DFT results

When trigonal Sr3YFe2O9 (space group P-3m1) is calculated with r²SCAN, the mean-field transition temperature TMF is 372 K, the Weiss temperature is 372 K and the magnon bandwidth is 121 meV.

When orthorhombic TaVPd4 (space group Pmmm) is calculated with r²SCAN, the mean-field transition temperature TMF is 637 K, the Weiss temperature is -623 K and the magnon bandwidth is 199 meV.